Within HSE06+SOC, mobile holes (h⁺) in monoclinic Sc₄GeTe₄ (space group C2/m) is found to have a S (900 K, doping 1e+18 cm⁻³) of -34 μV K⁻¹, a S (900 K, doping 1e+19 cm⁻³) of -32 μV K⁻¹, a S (900 K, doping 1e+20 cm⁻³) of -15 μV K⁻¹ and a S (900 K, doping 1e+21 cm⁻³) of 38 μV K⁻¹.

N-type conduction in orthorhombic Sr₂MgBiP (space group Cmc2₁) was studied in r2SCAN+SOC (remark: The undoped crystal's own electrons and holes change the coefficient by 10 μV/K or more up to 10¹⁸ per cm³ at 900 K, and the second set's often at heavier doping and lower temperature too. Those values hang on the gap, and on giving electrons and holes the same relaxation time. r2SCAN usually makes a gap too narrow. HSE06 gives these bands a gap of 0.95 eV), where its S (900 K, doping 1e+18 cm⁻³) equals -481 μV K⁻¹, its S (900 K, doping 1e+19 cm⁻³) equals -353 μV K⁻¹, its S (900 K, doping 1e+20 cm⁻³) equals -176 μV K⁻¹ and its S (900 K, doping 1e+21 cm⁻³) equals -72 μV K⁻¹.

Mobile holes (h⁺) in triclinic SbSeS₅ (space group P1) was studied in r2SCAN+SOC, where its S (900 K, doping 1e+18 cm⁻³) equals 764 μV K⁻¹, its S (900 K, doping 1e+19 cm⁻³) equals 566 μV K⁻¹, its S (900 K, doping 1e+20 cm⁻³) equals 368 μV K⁻¹ and its S (900 K, doping 1e+21 cm⁻³) equals 169 μV K⁻¹.

Within HSE06+SOC, mobile holes (h⁺) in orthorhombic InS (space group Pnnm) is found to have a S (900 K, doping 1e+18 cm⁻³) of 651 μV K⁻¹, a S (900 K, doping 1e+19 cm⁻³) of 453 μV K⁻¹, a S (900 K, doping 1e+20 cm⁻³) of 262 μV K⁻¹ and a S (900 K, doping 1e+21 cm⁻³) of 113 μV K⁻¹.

Within HSE06+SOC, electrons in Cd(C2H6OS)2(SCN)2 (space group P-1) is found to have a S (900 K, doping 1e+18 cm⁻³) of -768 μV K⁻¹, a S (900 K, doping 1e+19 cm⁻³) of -570 μV K⁻¹, a S (900 K, doping 1e+20 cm⁻³) of -371 μV K⁻¹ and a S (900 K, doping 1e+21 cm⁻³) of -170 μV K⁻¹.

Within HSE06+SOC, n-type conduction in monoclinic Ga₂TeSe₂ (space group Cc) is found to have a S (900 K, doping 1e+18 cm⁻³) of -623 μV K⁻¹, a S (900 K, doping 1e+19 cm⁻³) of -428 μV K⁻¹, a S (900 K, doping 1e+20 cm⁻³) of -255 μV K⁻¹ and a S (900 K, doping 1e+21 cm⁻³) of -134 μV K⁻¹.

N-type conduction in monoclinic AgPS₃ (space group C2/m) was studied in r2SCAN+SOC, where its S (900 K, doping 1e+18 cm⁻³) equals -700 μV K⁻¹, its S (900 K, doping 1e+19 cm⁻³) equals -503 μV K⁻¹, its S (900 K, doping 1e+20 cm⁻³) equals -307 μV K⁻¹ and its S (900 K, doping 1e+21 cm⁻³) equals -134 μV K⁻¹.

Within r2SCAN+SOC, mobile holes (h⁺) in orthorhombic RbSr₄(BO₃)₃ (space group Ama2) (remark: The holes are so heavy that they may hop rather than move in bands, which the calculation assumes) is found to have a S (900 K, doping 1e+18 cm⁻³) of 776 μV K⁻¹, a S (900 K, doping 1e+19 cm⁻³) of 578 μV K⁻¹, a S (900 K, doping 1e+20 cm⁻³) of 379 μV K⁻¹ and a S (900 K, doping 1e+21 cm⁻³) of 176 μV K⁻¹.

Within r2SCAN+SOC, mobile holes (h⁺) in orthorhombic CH₄CsN₃ (space group Pnma) is found to have a S (900 K, doping 1e+18 cm⁻³) of 772 μV K⁻¹, a S (900 K, doping 1e+19 cm⁻³) of 573 μV K⁻¹, a S (900 K, doping 1e+20 cm⁻³) of 375 μV K⁻¹ and a S (900 K, doping 1e+21 cm⁻³) of 179 μV K⁻¹.

Within r2SCAN+SOC, mobile holes (h⁺) in hexagonal Rb₃As (space group P6₃/mmc) (remark: The undoped crystal's own electrons and holes change the coefficient by 10 μV/K or more up to 10¹⁹ per cm³ at 300 K, up to 10²⁰ at 600 K and up to 10²¹ at 900 K, and the second set's often at heavier doping and lower temperature too. Those values, of which some even have their sign reversed, hang on the gap, and on giving electrons and holes the same relaxation time. r2SCAN usually makes a gap too narrow. HSE06 gives these bands a gap of 0.39 eV) is found to have a S (900 K, doping 1e+18 cm⁻³) of -127 μV K⁻¹, a S (900 K, doping 1e+19 cm⁻³) of -127 μV K⁻¹, a S (900 K, doping 1e+20 cm⁻³) of -69 μV K⁻¹ and a S (900 K, doping 1e+21 cm⁻³) of 186 μV K⁻¹.

Within r2SCAN+SOC, mobile holes (h⁺) in monoclinic BiTeS (space group C2/m) (remark: The undoped crystal's own electrons and holes change the coefficient by 10 μV/K or more up to 10²⁰ per cm³ at 300 K, up to 10²⁰ at 600 K and up to 10²¹ at 900 K, and the second set's often at heavier doping and lower temperature too. Those values, of which some even have their sign reversed, hang on the overlap, and on giving electrons and holes the same relaxation time. r2SCAN can close a real gap. HSE06 gives these bands no gap) is found to have a S (900 K, doping 1e+18 cm⁻³) of -116 μV K⁻¹, a S (900 K, doping 1e+19 cm⁻³) of -116 μV K⁻¹, a S (900 K, doping 1e+20 cm⁻³) of -105 μV K⁻¹ and a S (900 K, doping 1e+21 cm⁻³) of 42 μV K⁻¹.

Mobile holes (h⁺) in 2H ε-GaSe was studied in r2SCAN+SOC, where its S (900 K, doping 1e+18 cm⁻³) equals 577 μV K⁻¹, its S (900 K, doping 1e+19 cm⁻³) equals 380 μV K⁻¹ and its S (900 K, doping 1e+20 cm⁻³) equals 191 μV K⁻¹.

N-type conduction in triclinic ZnAl₂Te₃Se (space group P1) was studied in HSE06+SOC, where its S (900 K, doping 1e+18 cm⁻³) equals -554 μV K⁻¹, its S (900 K, doping 1e+19 cm⁻³) equals -361 μV K⁻¹, its S (900 K, doping 1e+20 cm⁻³) equals -200 μV K⁻¹ and its S (900 K, doping 1e+21 cm⁻³) equals -104 μV K⁻¹.

Within HSE06+SOC, n-type conduction in monoclinic ordered Mg₀.₅Cd₀.₅O (space group Cm) is found to have a S (900 K, doping 1e+18 cm⁻³) of -483 μV K⁻¹, a S (900 K, doping 1e+19 cm⁻³) of -288 μV K⁻¹ and a S (900 K, doping 1e+20 cm⁻³) of -119 μV K⁻¹.

Within HSE06+SOC, mobile holes (h⁺) in trigonal Ca₄Ta₂O₉ (space group P-3c1) (remark: The holes are so heavy that they may hop rather than move in bands, which the calculation assumes) is found to have a S (900 K, doping 1e+18 cm⁻³) of 869 μV K⁻¹, a S (900 K, doping 1e+19 cm⁻³) of 671 μV K⁻¹, a S (900 K, doping 1e+20 cm⁻³) of 473 μV K⁻¹ and a S (900 K, doping 1e+21 cm⁻³) of 273 μV K⁻¹.

Mobile holes (h⁺) in B1 YSb was studied in HSE06+SOC, where its S (900 K, doping 1e+18 cm⁻³) equals -22 μV K⁻¹, its S (900 K, doping 1e+19 cm⁻³) equals -22 μV K⁻¹, its S (900 K, doping 1e+20 cm⁻³) equals -20 μV K⁻¹ and its S (900 K, doping 1e+21 cm⁻³) equals 16 μV K⁻¹.

Within r2SCAN+SOC, n-type conduction in tetragonal SrAg₂F₈ (space group I422) is found to have a S (900 K, doping 1e+18 cm⁻³) of -829 μV K⁻¹, a S (900 K, doping 1e+19 cm⁻³) of -630 μV K⁻¹, a S (900 K, doping 1e+20 cm⁻³) of -432 μV K⁻¹ and a S (900 K, doping 1e+21 cm⁻³) of -233 μV K⁻¹.

Mobile holes (h⁺) in cubic SrY₂O₄ (space group Fd-3m) was studied in HSE06+SOC, where its S (900 K, doping 1e+18 cm⁻³) equals 832 μV K⁻¹, its S (900 K, doping 1e+19 cm⁻³) equals 633 μV K⁻¹, its S (900 K, doping 1e+20 cm⁻³) equals 435 μV K⁻¹ and its S (900 K, doping 1e+21 cm⁻³) equals 237 μV K⁻¹.

Within HSE06+SOC, n-type conduction in tetragonal CaAg₂SnS₄ (space group I-42m) is found to have a S (900 K, doping 1e+18 cm⁻³) of -478 μV K⁻¹, a S (900 K, doping 1e+19 cm⁻³) of -283 μV K⁻¹ and a S (900 K, doping 1e+20 cm⁻³) of -117 μV K⁻¹.

Within r2SCAN+SOC, mobile holes (h⁺) in rhombohedral Mg₃Ga₂Se₆ (space group R3) is found to have a S (900 K, doping 1e+18 cm⁻³) of 725 μV K⁻¹, a S (900 K, doping 1e+19 cm⁻³) of 527 μV K⁻¹, a S (900 K, doping 1e+20 cm⁻³) of 329 μV K⁻¹ and a S (900 K, doping 1e+21 cm⁻³) of 133 μV K⁻¹.

Mobile holes (h⁺) in rhombohedral Ba₂SrTeO₆ (space group R-3) was studied in r2SCAN+SOC, where its S (900 K, doping 1e+18 cm⁻³) equals 887 μV K⁻¹, its S (900 K, doping 1e+19 cm⁻³) equals 688 μV K⁻¹, its S (900 K, doping 1e+20 cm⁻³) equals 490 μV K⁻¹ and its S (900 K, doping 1e+21 cm⁻³) equals 293 μV K⁻¹.

Mobile holes (h⁺) in monoclinic ZrTi₂Ni₂Pd₂As₄ (space group Pm) was studied in r2SCAN+SOC (remark: The undoped crystal's own electrons and holes change the coefficient by 10 μV/K or more up to 10²⁰ per cm³ at 300 K, up to 10²¹ at 600 K and up to 10²¹ at 900 K, and the second set's often at heavier doping and lower temperature too. Those values, of which some even have their sign reversed, hang on the overlap, and on giving electrons and holes the same relaxation time. r2SCAN can close a real gap), where its S (900 K, doping 1e+18 cm⁻³) equals -1 μV K⁻¹, its S (900 K, doping 1e+19 cm⁻³) equals 0 μV K⁻¹, its S (900 K, doping 1e+20 cm⁻³) equals 4 μV K⁻¹ and its S (900 K, doping 1e+21 cm⁻³) equals 33 μV K⁻¹.

N-type conduction in tetragonal La₃Si₆N₁₁ (space group P4bm) was studied in r2SCAN+SOC, where its S (900 K, doping 1e+18 cm⁻³) equals -790 μV K⁻¹, its S (900 K, doping 1e+19 cm⁻³) equals -592 μV K⁻¹, its S (900 K, doping 1e+20 cm⁻³) equals -393 μV K⁻¹ and its S (900 K, doping 1e+21 cm⁻³) equals -193 μV K⁻¹.

Within HSE06+SOC, holes in ScIrF6 (space group R-3) (remark: The holes are so heavy that they may hop rather than move in bands, which the calculation assumes) is found to have a S (900 K, doping 1e+18 cm⁻³) of 837 μV K⁻¹, a S (900 K, doping 1e+19 cm⁻³) of 639 μV K⁻¹, a S (900 K, doping 1e+20 cm⁻³) of 440 μV K⁻¹ and a S (900 K, doping 1e+21 cm⁻³) of 239 μV K⁻¹.

Within r2SCAN+SOC, mobile holes (h⁺) in triclinic Sr₃Ge₂B₆O₁₆ (space group P-1) (remark: The holes are so heavy that they may hop rather than move in bands, which the calculation assumes) is found to have a S (900 K, doping 1e+18 cm⁻³) of 831 μV K⁻¹, a S (900 K, doping 1e+19 cm⁻³) of 632 μV K⁻¹, a S (900 K, doping 1e+20 cm⁻³) of 434 μV K⁻¹ and a S (900 K, doping 1e+21 cm⁻³) of 235 μV K⁻¹.

Mobile holes (h⁺) in titanite-type CaAlSiO₄F was studied in r2SCAN+SOC, where its S (900 K, doping 1e+18 cm⁻³) equals 838 μV K⁻¹, its S (900 K, doping 1e+19 cm⁻³) equals 640 μV K⁻¹, its S (900 K, doping 1e+20 cm⁻³) equals 442 μV K⁻¹ and its S (900 K, doping 1e+21 cm⁻³) equals 249 μV K⁻¹.

Within HSE06+SOC, n-type conduction in triclinic C₈H₅N₄NaO₄ (space group P-1) (remark: The electrons are so heavy that they may hop rather than move in bands, which the calculation assumes) is found to have a S (900 K, doping 1e+18 cm⁻³) of -739 μV K⁻¹, a S (900 K, doping 1e+19 cm⁻³) of -540 μV K⁻¹, a S (900 K, doping 1e+20 cm⁻³) of -341 μV K⁻¹ and a S (900 K, doping 1e+21 cm⁻³) of -135 μV K⁻¹.

N-type conduction in orthorhombic Ba(OH)₂·H₂O (space group Pmc2₁) was studied in r2SCAN+SOC, where its S (900 K, doping 1e+18 cm⁻³) equals -553 μV K⁻¹, its S (900 K, doping 1e+19 cm⁻³) equals -356 μV K⁻¹ and its S (900 K, doping 1e+20 cm⁻³) equals -171 μV K⁻¹.

Within HSE06+SOC, n-type conduction in tetragonal MgBeTe₂ (space group P-4m2) is found to have a S (900 K, doping 1e+18 cm⁻³) of -673 μV K⁻¹, a S (900 K, doping 1e+19 cm⁻³) of -475 μV K⁻¹, a S (900 K, doping 1e+20 cm⁻³) of -281 μV K⁻¹ and a S (900 K, doping 1e+21 cm⁻³) of -123 μV K⁻¹.

Within HSE06+SOC, mobile holes (h⁺) in monoclinic ZrGe₂O₆ (space group C2/c) is found to have a S (900 K, doping 1e+18 cm⁻³) of 837 μV K⁻¹, a S (900 K, doping 1e+19 cm⁻³) of 638 μV K⁻¹, a S (900 K, doping 1e+20 cm⁻³) of 440 μV K⁻¹ and a S (900 K, doping 1e+21 cm⁻³) of 246 μV K⁻¹.

Within r2SCAN+SOC, n-type conduction in double perovskite Sr₂CaTeO₆ is found to have a S (900 K, doping 1e+18 cm⁻³) of -571 μV K⁻¹, a S (900 K, doping 1e+19 cm⁻³) of -374 μV K⁻¹, a S (900 K, doping 1e+20 cm⁻³) of -195 μV K⁻¹ and a S (900 K, doping 1e+21 cm⁻³) of -101 μV K⁻¹.

Within HSE06+SOC, holes in SrB4O6F2 (space group P-1) (remark: The holes are so heavy that they may hop rather than move in bands, which the calculation assumes) is found to have a S (900 K, doping 1e+18 cm⁻³) of 854 μV K⁻¹, a S (900 K, doping 1e+19 cm⁻³) of 656 μV K⁻¹, a S (900 K, doping 1e+20 cm⁻³) of 457 μV K⁻¹ and a S (900 K, doping 1e+21 cm⁻³) of 256 μV K⁻¹.